{"formula": "FeCo4Ga intermetallic", "sg": "C2/m, monoclinic", "case": "Si interstitial (Si_i)", "xc": "r²SCAN", "remark": "with the framework broken", "interstitial silicon binding energy [eV]": -2.95}